Calculated properties

AsPTe3 [No. 1] | HSE06+D3 | calculated minimum direct band gap 0.64 eV | ρ 5.88 g cm⁻³ | energy above the convex hull of competing phases 117 meV atom⁻¹
LaVOSe2 [No. 12] | hybrid DFT (HSE06) | calculated minimum direct band gap 0.82 eV
LuAgSe2 [No. 164] | hybrid DFT (HSE06) | calculated minimum direct band gap 2.54 eV
Ba2MgF6 [No. 164] | hybrid DFT (HSE06) | calculated minimum direct band gap 9.84 eV